According to r²SCAN, Mn₃GeN (space group Pm3̄m, #221) has a manganese electric field gradient (Vzz) of -8.32 ×10²¹ V/m², an EFG asymmetry parameter η at the Mn site of 0.12, a Mn quadrupolar coupling constant CQ (absolute value) of 66.4 MHz, a Mn NQR frequency ν_NQR (highest line) of 19.9 MHz, a germanium electric field gradient (Vzz) of 5.36 ×10²¹ V/m² and an EFG asymmetry parameter η at the Ge site of 0.00.

According to r²SCAN, Ba₂Pt₂Sn (space group C2/c, #15) has a barium electric field gradient (Vzz) of -13.2 ×10²¹ V/m², an EFG asymmetry parameter η at the Ba site of 0.82, a Ba quadrupolar coupling constant CQ (absolute value) of 75.0 MHz, a Ba NQR frequency ν_NQR (highest line) of 41.5 MHz, a tin electric field gradient (Vzz) of -4.68 ×10²¹ V/m² and an EFG asymmetry parameter η at the Sn site of 0.87.

At the r²SCAN level, Fe3Ni12Rh (space group P4/mmm) shows a rhodium electric field gradient (Vzz) of -1.25 ×10²¹ V/m² and an EFG asymmetry parameter η at the Rh site of 0.00.

According to r2SCAN+rVV10, Rb₂Tl₂Se₂S (space group C2/m, #12) has a selenium electric field gradient (Vzz) of -6.44 ×10²¹ V/m², an EFG asymmetry parameter η at the Se site of 0.79, a sulfur electric field gradient (Vzz) of 24.6 ×10²¹ V/m², an EFG asymmetry parameter η at the S site of 0.05, a S quadrupolar coupling constant CQ (absolute value) of 41.3 MHz and a S NQR frequency ν_NQR (highest line) of 20.7 MHz.

At the r2SCAN+rVV10 level, Cs₂K₅O₂Br₃ (space group I4/mmm, #139) shows a cesium electric field gradient (Vzz) of -11.9 ×10²¹ V/m², an EFG asymmetry parameter η at the Cs site of 0.00, a Cs quadrupolar coupling constant CQ (absolute value) of 0.986 MHz, a Cs NQR frequency ν_NQR (highest line) of 0.211 MHz, an oxygen electric field gradient (Vzz) of -0.46 ×10²¹ V/m² and an EFG asymmetry parameter η at the O site of 0.00.

At the r²SCAN level, SrAl2Sn2 (space group I4/mmm) shows a strontium electric field gradient (Vzz) of 0.90 ×10²¹ V/m², an EFG asymmetry parameter η at the Sr site of 0.00, a Sr quadrupolar coupling constant CQ (absolute value) of 6.62 MHz, a Sr NQR frequency ν_NQR (highest line) of 1.10 MHz, an aluminum electric field gradient (Vzz) of 0.07 ×10²¹ V/m² and an EFG asymmetry parameter η at the Al site of 0.00.

According to r²SCAN, Ba₃Y₂ReO₉ (space group P3̄m1, #164) has an yttrium electric field gradient (Vzz) of -0.58 ×10²¹ V/m², an EFG asymmetry parameter η at the Y site of 0.00, a rhenium electric field gradient (Vzz) of -20.7 ×10²¹ V/m², an EFG asymmetry parameter η at the Re site of 0.00, a Re quadrupolar coupling constant CQ (absolute value) of 971 MHz and a Re NQR frequency ν_NQR (highest line) of 291 MHz.

According to r²SCAN, Ag₈Zn₃In₂ (space group P2/m, #10) has an indium electric field gradient (Vzz) of -5.13 ×10²¹ V/m², an EFG asymmetry parameter η at the In site of 0.08, an In quadrupolar coupling constant CQ (absolute value) of 95.8 MHz and an In NQR frequency ν_NQR (highest line) of 16.0 MHz.

According to r²SCAN, Cr4ZnC2P (space group P-6m2) has a phosphorus electric field gradient (Vzz) of -4.55 ×10²¹ V/m² and an EFG asymmetry parameter η at the P site of 0.00.

At the r2SCAN+rVV10 level, Zr₃TaTe₈ (space group R3̄m, #166) shows a zirconium electric field gradient (Vzz) of -5.30 ×10²¹ V/m², an EFG asymmetry parameter η at the Zr site of 0.39, a Zr quadrupolar coupling constant CQ (absolute value) of 22.6 MHz, a Zr NQR frequency ν_NQR (highest line) of 6.58 MHz, a tantalum electric field gradient (Vzz) of -15.2 ×10²¹ V/m² and an EFG asymmetry parameter η at the Ta site of 0.00.

At the r2SCAN+rVV10 level, RbKBe₂Cl₆ (space group C2/c, #15) shows a rubidium electric field gradient (Vzz) of -1.99 ×10²¹ V/m², an EFG asymmetry parameter η at the Rb site of 0.76, a Rb quadrupolar coupling constant CQ (absolute value) of 6.41 MHz, a Rb NQR frequency ν_NQR (highest line) of 3.50 MHz, a potassium electric field gradient (Vzz) of 0.90 ×10²¹ V/m² and an EFG asymmetry parameter η at the K site of 0.80.

At the r2SCAN+rVV10 level, SrSn₂Te₄ (space group Cmcm, #63) shows a strontium electric field gradient (Vzz) of 4.09 ×10²¹ V/m², an EFG asymmetry parameter η at the Sr site of 0.07, a Sr quadrupolar coupling constant CQ (absolute value) of 30.2 MHz, a Sr NQR frequency ν_NQR (highest line) of 5.03 MHz, a tin electric field gradient (Vzz) of -12.6 ×10²¹ V/m² and an EFG asymmetry parameter η at the Sn site of 0.03.

At the r²SCAN level, SrYIn₂ (space group P4/mmm, #123) shows an yttrium electric field gradient (Vzz) of -1.03 ×10²¹ V/m², an EFG asymmetry parameter η at the Y site of 0.00, a strontium electric field gradient (Vzz) of 1.90 ×10²¹ V/m², an EFG asymmetry parameter η at the Sr site of 0.00, a Sr quadrupolar coupling constant CQ (absolute value) of 14.0 MHz and a Sr NQR frequency ν_NQR (highest line) of 2.34 MHz.

At the r²SCAN level, RuRh (space group P3̄m1, #164) shows a ruthenium electric field gradient (Vzz) of 0.33 ×10²¹ V/m², an EFG asymmetry parameter η at the Ru site of 0.00, a Ru quadrupolar coupling constant CQ (absolute value) of 3.69 MHz, a Ru NQR frequency ν_NQR (highest line) of 1.11 MHz, a rhodium electric field gradient (Vzz) of 0.78 ×10²¹ V/m² and an EFG asymmetry parameter η at the Rh site of 0.00.

According to r²SCAN, Mg₃Al (space group Imm2, #44) has an aluminum electric field gradient (Vzz) of 0.43 ×10²¹ V/m², an EFG asymmetry parameter η at the Al site of 0.90, an Al quadrupolar coupling constant CQ (absolute value) of 1.53 MHz and an Al NQR frequency ν_NQR (highest line) of 0.411 MHz.

According to r²SCAN, Zr₂MoSi₂ (space group P4/mbm, #127) has a zirconium electric field gradient (Vzz) of 3.85 ×10²¹ V/m², an EFG asymmetry parameter η at the Zr site of 0.94, a Zr quadrupolar coupling constant CQ (absolute value) of 16.4 MHz, a Zr NQR frequency ν_NQR (highest line) of 4.37 MHz, a molybdenum electric field gradient (Vzz) of 4.48 ×10²¹ V/m² and an EFG asymmetry parameter η at the Mo site of 0.00.